Simulation summary

compound & space group & method & result \\
\hline
C14H8Br2N2O2Re & P-1, no. 2 & HSE06 & sizes of the largest moments within atomic spheres (Re) 0.34 μB \\
AgMn4O8 & C2/m, no. 12 & HSE06 & sizes of the largest moments within atomic spheres (Mn) 3.16 μB \\
BrI2OV & C2/m, no. 12 & HSE06 & sizes of the largest moments within atomic spheres (V) 0.82 μB; sizes of the largest moments within atomic spheres (I) 0.11 μB \\
F6MgMnZn & P-31c, no. 163 & HSE06 & sizes of the largest moments within atomic spheres (Mn) 4.33 μB \\